DFT results

Within r2SCAN+rVV10, CrHfTe4 (space group P2/m) is found to have an ω_p,min over all directions of 2.45 eV, an intraband plasma frequency maximised over crystal directions of 3.64 eV, an a-axis plasma frequency of 3.16 eV, an ω_p (E ∥ b) of 3.64 eV, a c-axis plasma energy ħω_p of 2.46 eV and an rms Fermi velocity of 5.47 10⁵ m/s.

Within r2SCAN, anti-CdI2-type Ta2C is found to have an ω_p,min over all directions of 3.74 eV, an intraband plasma frequency maximised over crystal directions of 4.13 eV, an a-axis plasma frequency of 3.74 eV, an ω_p (E ∥ b) of 3.74 eV, a c-axis plasma energy ħω_p of 4.13 eV and an rms Fermi velocity of 6.19 10⁵ m/s.